According to r2SCAN+D3(BJ), monoclinic SnS$_2$ (stannic sulfide) (P2$_1$/c) (-2% isotropic strain within the (100) plane) has an atomic volume of 26.5 A^3/atom.
According to DFT (r2SCAN), U3N5 (P63/mmc) has an atomic volume of 13.3 A^3/atom.
According to HSE06+D3, trigonal CuGa$_{15}$S$_{16}$ (P3m1) has an atomic volume of 20.8 A^3/atom.
According to r2SCANh, RaPdCl6 (R-3m) has an atomic volume of 26.4 A^3/atom.
According to DFT (r2SCAN), La2Pt5B (I4mm) has an atomic volume of 19.7 A^3/atom.
At the SevenNet-l3i5 (machine-learned potential) level, trigonal W$_2$HfSi$_2$C$_5$ (P3m1) shows an atomic volume of 12.6 A^3/atom.
According to DFT (r2SCAN), monoclinic Sc$_4$SiTe$_3$ (P2/c) has an atomic volume of 24.4 A^3/atom.
According to rVV10, monoclinic MgGe$_2$I$_6$ (C2/m) has an atomic volume of 36.1 A^3/atom.